Computed values

BaLaBi2S6 (P21/c)
functional: r2SCAN+rVV10 shifted to the HSE06 gap
long-wavelength index of refraction: 2.97
ε_inf: 8.82
n at 589 nm: 3.42
double refraction at long wavelengths: 0.286
birefringence (λ = 589 nm): 0.529
direct-transition absorption onset at α = 1 × 10⁴ cm⁻¹: 1.94 eV

NaBaZrF7 (Pnma)
functional: r2SCAN shifted to the HSE06 gap
long-wavelength index of refraction: 1.52
ε_inf: 2.31
n at 589 nm: 1.53
double refraction at long wavelengths: 0.026
birefringence (λ = 589 nm): 0.027
Abbe coefficient: 89

TeSe2O6 (R3)
functional: r2SCAN+rVV10 shifted to the HSE06 gap
long-wavelength index of refraction: 2.24
ε_inf: 5.00
n at 589 nm: 2.45
double refraction at long wavelengths: 0.212
birefringence (λ = 589 nm): 0.381
direct-transition absorption onset at α = 1 × 10⁴ cm⁻¹: 2.29 eV

C15H12N6O3Zn (P-1)
functional: r2SCAN+rVV10 shifted to the HSE06 gap
long-wavelength index of refraction: 1.76
ε_inf: 3.08
n at 589 nm: 1.81
double refraction at long wavelengths: 0.411
birefringence (λ = 589 nm): 0.469
Abbe coefficient: 19

AuRhCl4 (C2/c)
functional: r2SCAN+rVV10 shifted to the HSE06 gap
long-wavelength index of refraction: 2.14
ε_inf: 4.56
n at 589 nm: 2.27
double refraction at long wavelengths: 0.131
birefringence (λ = 589 nm): 0.167
Abbe coefficient: 9.7

CuRhO2 (P63/mmc)
functional: r2SCAN shifted to the HSE06 gap
long-wavelength index of refraction: 2.73
ε_inf: 7.47
n at 589 nm: 2.97
double refraction at long wavelengths: 0.137
birefringence (λ = 589 nm): 0.141
direct-transition absorption onset at α = 1 × 10⁴ cm⁻¹: 3.00 eV

Ag2Sc2PaS6 (C2/m)
functional: r2SCAN shifted to the HSE06 gap
long-wavelength index of refraction: 2.66
ε_inf: 7.08
n at 589 nm: 2.30
double refraction at long wavelengths: 0.138
birefringence (λ = 589 nm): 0.363
direct-transition absorption onset at α = 1 × 10⁴ cm⁻¹: 1.66 eV

Rb2Ni3PdF12 (R-3m)
functional: r2SCAN+U shifted to the HSE06 gap
long-wavelength index of refraction: 1.71
ε_inf: 2.92
n at 589 nm: 1.87
double refraction at long wavelengths: 0.090
birefringence (λ = 589 nm): 0.085
direct-transition absorption onset at α = 1 × 10⁴ cm⁻¹: 1.93 eV